DFT results

Task: estimate the PBEsol+DMFT result for Al2Co2RhRuTa2 (P-4m2, #115).
Answer: Sommerfeld parameter γ 36.216 mJ/(mol K²)

Task: estimate the PBEsol+DMFT result for TaTe8V2W (Imm2, #44).
Answer: Sommerfeld parameter γ 45.83 mJ/(mol K²)